crystal	symmetry	functional	result
bcc Ag	-	DFT-r2SCAN	unit cell volume 34.95 Å³; number of atoms in the cell 2
In2GaP2Bi	P3m1	SevenNet-l3i5 (machine-learned potential)	volume of the unit cell 170.6 Å³; number of atoms in the cell 6; volume per atom 28.43 Å³
Al2GaPt2	P3m1	PET-OMat-S (machine-learned potential)	unit cell volume (5 atoms) 82.30 Å³; volume per atom 16.46 Å³
ZrPtSe3Te	P3m1	rVV10	volume of the unit cell (Z = 1) 153.0 Å³
WSSe	P3m1	GFN1-xTB (tight binding)	unit cell volume 214.4 Å³; number of formula units Z 4
In3ScO6	R3	DFT-PBEsol	cell volume (hexagonal axes, Z = 3) 374.9 Å³
Ni6Co3SrAs5	P63/mmc	DFT-PBE	unit-cell volume 435.9 Å³; number of formula units Z 2
Cu11NiGe3Sb	P21/m	DFT-HSE06	unit cell volume (Z = 2) 418.6 Å³
GaAlIn2O6	Imm2	DFT-PBEsol	unit cell volume (20 atoms) 315.2 Å³
SrGe4Se2S3	Immm	DFT-PBEsol	volume of the conventional unit cell 436.2 Å³; number of formula units Z 2; volume per atom 21.81 Å³
Hg2CdS2Se	R3m	PET-OMAD-S (machine-learned potential)	cell volume (hexagonal axes) 472.0 Å³; number of formula units Z 3; volume per atom 26.22 Å³
CuKPO4	P21	DFT-r2SCAN	volume of the unit cell 394.2 Å³; number of atoms in the cell 28